Pt3S3TeSe2 [Cm, No. 8] by PBEsol → shortest distance from S to its first shell of neighbours 2.352 Å, longest distance from S to its first shell of neighbours 2.444 Å